First-principles data

| Crystal | Symmetry | Case | Method | Remark | Result |
|---|---|---|---|---|---|
| Mn2TiAl | Fm-3m | - | r2SCAN | - | ρ 5.72 g/cm^3 |
| Y2O2Te | I4/mmm | F on Te's site | DD-RSH-CAM | - | charge-state transition level (1+/0) referenced to the VBM 1.88 eV; charge-state transition level (1+/0) under the CBM 0.05 eV |
| ZnHgTi2O6 | R3 | +2.4% [0001] uniaxial strain | r2SCAN | - | lowest q = 0 optical phonon frequency ν_opt (minus sign if imaginary) 84.66 cm⁻¹; mean high-frequency relative permittivity 5.806; mean long-wavelength refractive index 2.410; birefringence Δn (n_e − n_o) -0.158 |
| TeS | P1 | conduction electrons | HSE06 + spin-orbit coupling | - | maximum power factor per unit relaxation time (PF/τ) for Seebeck magnitudes ≥ 100 μV/K at 300 K 3.2 ×10¹⁰ W/(m K² s) |
| Cr2Se9 | C2/c | - | r2SCAN+rVV10 | - | electron density-of-states effective mass 4.4 mₑ; effective density of states for electrons at T = 300 K 2.3e+20 cm⁻³; energy separation to the next conduction band of the same spin 0.00 eV; hole effective mass m_h* 3.4 mₑ; hole density-of-states effective mass 6.8 mₑ; effective valence band density of states (300 K) 4.5e+20 cm⁻³ |
| Sr4MnTiO8 | Cmmm | - | r2SCAN+U | - | maximum spin moment within an atomic sphere 2.56 μ_B |
| BaPdSb | I41md | - | r2SCAN+rVV10 | - | formation energy per atom -1.02 eV per atom |
| Ba2FeInO6 | Fm-3m | - | r2SCAN+U | - | magnetic moment per atom 0.33 Bohr magnetons per atom |
| Pt2GaSb | P-6m2 | - | r2SCAN | - | ρλ product along the least favorable axis 17.2 ×10⁻¹⁶ Ω m² |
| CrNb4S8 | P63/mmc | dilute Al solute | r2SCAN | it replaces Cr; with a chemical potential of -2.48 eV for the replaced atom | E_sol relative to the pure solute element -2.54 eV |
| Rb3MgNi2F9 | P-3m1 | - | r2SCAN+U | - | maximum spin moment within an atomic sphere 1.76 μ_B |
| trigonal BaSi2 | P-3m1 | - | mBEEF | - | near-Fermi-level density of states (DOS, window half-width ≈ 0.4 eV) 0.229 states/eV per atom |
| RaMnI4 | I41/amd | - | r2SCAN+U+rVV10 | - | mean atoms-in-molecules (AIM) basin volume for Ra 33.1 Å³; mean atoms-in-molecules (AIM) basin volume for Mn 16.3 Å³; mean atoms-in-molecules (AIM) basin volume for I 55.5 Å³ |
| fluorite-type purple plague | - | - | r2SCAN | - | ε_2^inter(0.5 eV) 39; ε_2^inter(0.75 eV) 11; ε_2^inter(1 eV) 4.6; ε_2^inter(1.25 eV) 2.7; ε_2^inter(1.5 eV) 1.8; ε_2^inter(2 eV) 1.3 |
| In2SbAs | P-4m2 | - | r2SCAN+rVV10 | - | indium electric field gradient (V_zz) -0.96 ×10²¹ V/m²; electric field gradient asymmetry η at the indium nucleus 0.27; magnitude of C_Q(In) 18.0 MHz; highest In NQR frequency 2.98 MHz; antimony electric field gradient (V_zz) 3.89 ×10²¹ V/m²; electric field gradient asymmetry η at the antimony nucleus 0.00 |
| V4Mo3Ir | P4/mmm | - | r2SCAN | - | vanadium 3d occupation number per atom 3.8; centroid of the occupied V 3d PDOS (E_F = 0) -2.14 eV; molybdenum 4d occupation number per atom 5.4; centroid of the occupied Mo 4d PDOS (E_F = 0) -2.47 eV; iridium 5d occupation number per atom 7.8; centroid of the occupied Ir 5d PDOS (E_F = 0) -4.04 eV |
| SrBiCuS3 | Pnma | - | r2SCAN shifted to the HSE06 gap | - | long-wavelength limit of the optical refractive index n_∞ 2.83; clamped-ion dielectric permittivity ε(∞) 8.03; refractive index n (λ = 589 nm) 3.20; birefringence in the long-wavelength limit 0.079; 589 nm birefringence 0.183; photon energy hν at the 1 per micron onset of direct absorption 2.27 eV |
| Sr2Ir3CuSb4 | P-4m2 | - | r2SCAN | - | ε_2^inter(0.5 eV) 55; ε_2^inter(0.75 eV) 41; ε_2^inter(1 eV) 27; ε_2^inter(1.25 eV) 21; ε_2^inter(1.5 eV) 17; ε_2^inter(2 eV) 8.6 |
| ZnBe3Te4 | P-43m | carriers: holes | PBEsol, with HSE06's band energies | - | hole mobility along the highest-mobility axis (full matrix elements) 290 cm²/(V s); p-type weighted mobility 170 cm²/(V s); hole momentum relaxation time 72 fs; magnitude of the thermoelectric power α for hole doping of 10¹⁸ cm⁻³ within that model 400 uV/K; relative contribution of acoustic modes to the resistivity of holes, to the nearest 5% 20 %; hole DOS effective mass from the HSE06 band structure 0.69 mₑ |
| Hf2Nb3Te4 | Cm | - | optB88-vdW | - | near-Fermi-level density of states (DOS, window half-width ≈ 0.2 eV) 0.448 states/eV per atom |
| Ag2GeSiS4 | Pmn21 | - | r2SCAN | - | powder SHG coefficient 11.8 pm/V; max. d_SHG (all polarizations parallel) 19.1 pm/V; Miller's delta 0.047 pm/V |
| Hg3Ge20Si3 | Pm-3n | - | r2SCAN | - | magnetic moment per atom 0.00 Bohr magnetons per atom |
| BaSiN2 | Cmce | - | the RPA on formation and cohesion (on r2SCAN's orbitals) | - | RPA cohesive energy 5.24 eV per atom; RPA formation energy -1.294 eV per atom |
| Zr6ZnSb2 | P31m | neutral vacancy on the Zr sublattice (V_Zr) (11-fold site), 27-atom cell, chemical potentials of the pure elements | PBEsol | - | formation energy 3.22 eV |